{"compound": "Cs4PbSn3", "space_group": "Cc", "method": "DFT-HSE06", "calculated smallest valence-to-conduction band separation at the same k-point [eV]": 1.47}
{"compound": "Rb6OSe2", "space_group": "Fm-3m", "method": "HSE06+D3", "calculated smallest valence-to-conduction band separation at the same k-point [eV]": 2.65, "crystal density [g/cc]": 4.18, "signed distance to the hull of all other phases (positive above) [meV per atom]": 25}
{"compound": "CsZn4P3", "space_group": "P4/mmm", "method": "DFT-HSE06", "calculated smallest valence-to-conduction band separation at the same k-point [eV]": 0.89}
{"compound": "TlPO2F2", "space_group": "I41", "method": "DFT-HSE06", "calculated smallest valence-to-conduction band separation at the same k-point [eV]": 5.85}
{"compound": "BaHfSe3", "space_group": "Cmcm", "method": "r²SCAN+rVV10", "calculated smallest valence-to-conduction band separation at the same k-point [eV]": 0.93}
{"compound": "CsLiZnS2", "space_group": "I-4m2", "method": "DFT-HSE06", "calculated smallest valence-to-conduction band separation at the same k-point [eV]": 3.85}
{"compound": "Rb2LiAlF6", "space_group": "Fm-3m", "method": "DFT-r2SCAN", "calculated smallest valence-to-conduction band separation at the same k-point [eV]": 8.66}
{"compound": "Cd2As3I", "space_group": "C2/c", "method": "DFT-HSE06", "calculated smallest valence-to-conduction band separation at the same k-point [eV]": 1.84}
{"compound": "RbCuCl3", "space_group": "C2/c", "method": "DFT-r2SCAN", "calculated smallest valence-to-conduction band separation at the same k-point [eV]": 1.02}
{"compound": "Ca2LuSbO6", "space_group": "R3", "method": "r²SCANh", "calculated smallest valence-to-conduction band separation at the same k-point [eV]": 5.56, "calculated E_gap with SO coupling [eV]": 5.28, "crystal density [g/cc]": 6.03, "signed distance to the hull of all other phases (positive above) [meV per atom]": 24}
{"compound": "SrHfTa2O8", "space_group": "P2/c", "method": "DFT-HSE06", "calculated smallest valence-to-conduction band separation at the same k-point [eV]": 5.90, "calculated E_gap with SO coupling [eV]": 5.85, "crystal density [g/cc]": 8.00, "signed distance to the hull of all other phases (positive above) [meV per atom]": 47}
{"compound": "M-SmTaO4", "method": "DFT-HSE06", "remark": "4f levels left out", "calculated smallest valence-to-conduction band separation at the same k-point [eV]": 5.89, "experiment": "optical gap 3.68 eV (diffuse reflectance)"}